BeAl<sub>2</sub>SiN<sub>4</sub> [Pmn2<sub>1</sub>] / derived from diffusion Monte Carlo on cohesion (with LDA's fixed nodes) and from the RPA on formation and cohesion (on r2SCAN's orbitals) / cohesive energy missed by the RPA: 0.22 eV atom⁻¹
MgTe [F-43m] / derived from diffusion Monte Carlo on cohesion (with LDA's fixed nodes) and from the RPA on formation and cohesion (on r2SCAN's orbitals) / cohesive energy missed by the RPA: 0.20 eV atom⁻¹